First-principles data

monoclinic TbSnO3Cl (C2/m) / HSE06, on the structure from r²SCANh / optical dielectric constant ε∞ calculated with HSE06: 3.49